Task: estimate the HSE06 hybrid DFT result for Zn4OTe3 (space group P-43m) (+1.5% biaxial strain in the (001) plane).
Answer: minimum optical phonon frequency ω_min at the Γ point (imaginary modes negative) 60.97 cm-1